At the HSE level, Ca on Zr's site in monoclinic ZrO2 in P21/c shows a total spin moment for q = -2 of 0 μB.
At the HSE level, Mg on Ti's site next to Nb on Ti's site in rutile TiO2 in P42/mnm (remark: sensitive to the host's soft mode) shows a total spin moment for q = -1 of 0 μB.